1. ZrAlB$_{4}$ (Pmma, no. 51), periodic 2/2 multilayer: DFT (r2SCAN) bulk resistivity at room temperature 15.9 uOhm cm